Calculated properties

YPdSn (space group P-62m, no. 189) by PBEsol with spin–orbit coupling → resistivity at 300 K with current parallel to a 42 μΩ cm, c-axis resistivity at 300 K 22 μΩ cm